{"compound": "monoclinic S2 Te1 Zn3", "space_group": "Cc", "method": "HSE06", "computed minimum vertical gap between the valence and conduction bands [eV]": 2.58}
{"compound": "triclinic Ge1 Rb2 Se3", "space_group": "P-1", "method": "r2SCAN+rVV10", "mean Bader basin volume V_Bader of Rb [Å³]": 29.6, "mean Bader basin volume V_Bader of Ge [Å³]": 16.0, "mean Bader basin volume V_Bader of Se [Å³]": 42.0}